Calculated properties

1. Remeika phase Sm₃Ir₄Sn₁₃: DFT-r2SCAN unit cell volume 920.4 Å³, number of atoms in the cell 40
2. trigonal Cd₃SSeTe [P3m1]: Stillinger-Weber (force field) unit cell volume 171.8 Å³, number of formula units Z 1, volume per atom 28.63 Å³
3. HfPtS4 [P2/m]: rev-vdW-DF2 unit-cell volume 122.3 Å³, number of atoms in the cell 6, volume per atom 20.38 Å³
4. rhombohedral InGaSSe₂ [R3m]: optB88-vdW cell volume (hexagonal axes) 378.9 Å³, number of formula units Z 3, volume per atom 25.26 Å³
5. CrTcOF5 [Pc]: r2SCAN+U unit cell volume 197.6 Å³, number of atoms in the cell 16, volume per atom 12.35 Å³
6. trigonal In₂NiSn [P3m1]: DFT-PBE cell volume V (Z = 1) 91.42 Å³
7. CdCl2-type NiCl₂: optB86b-vdW unit cell volume (hexagonal axes, Z = 3) 174.7 Å³
8. hexagonal Zr₃Co₃GeSi₂ [P-6]: AM05 cell volume (9 atoms) 130.8 Å³, volume per atom 14.53 Å³